[rVV10] W2VS5Te (P3m1, No. 156): volume of the conventional unit cell (9 atoms) = 175.5 Å³
[DFT (PBEsol)] Sc8Te11Se (C2, No. 5): conventional cell volume = 1118 Å³, number of atoms in the cell = 40
[DFT (r2SCAN)] NbAl2 (Pmmn, No. 59): cell volume V = 101.4 Å³, number of atoms in the cell = 6, volume per atom = 16.90 Å³
[PET-MAD-S 1.6 (machine-learned potential)] Cd6Zn2Se5Te3 (P3m1, No. 156): cell volume = 472.6 Å³, number of formula units Z = 1
[PET-MAD-S 1.6 (machine-learned potential)] In6AlP7 (I-4m2, No. 119): conventional cell volume (Z = 2) = 697.4 Å³, volume per atom = 24.91 Å³
[PET-OMat-S (machine-learned potential)] Ta2W2Mo (I4mm, No. 107): unit cell volume (Z = 2) = 168.1 Å³
[CHGNet 0.3.0 (machine-learned potential)] BaCrF6 (R-3m): unit cell volume (hexagonal axes) = 357.4 Å³, number of formula units Z = 3
[r2SCAN+rVV10] KTcO3 (Pm-3m, No. 221): unit cell volume = 58.20 Å³, number of formula units Z = 1
[r2SCAN0] ferroelectric Sn2P2S6 (remark: it relaxed far from the starting structure): unit cell volume (Z = 2) = 499.6 Å³
[DFT (r2SCAN)] Ga3AlO6 (C2, No. 5): unit cell volume = 409.2 Å³, number of atoms in the cell = 40
[r2SCAN+SOC] InAl6Sb3As4 (C2/m, No. 12): unit cell volume = 591.9 Å³, number of atoms in the cell = 28, volume per atom = 21.14 Å³
[hybrid DFT (HSE06)] NaBH4 (P4_2/nmc, No. 137): unit-cell volume = 109.8 Å³, number of atoms in the cell = 12
[LAK] Rb3Nb2AsSe11 (Cc, No. 9): cell volume = 2121 Å³, number of formula units Z = 4
[hybrid DFT (HSE06)] CoPtGa2O6 (Pnnm, No. 58): volume of the unit cell (Z = 2) = 211.2 Å³
[DFT-LDA] ZrPdAg (P4/nmm, No. 129): cell volume = 103.0 Å³, number of atoms in the cell = 6
[DFT (PBEsol)] CsKGa2Pb2 (P4mm, No. 99): unit-cell volume = 203.4 Å³, number of formula units Z = 1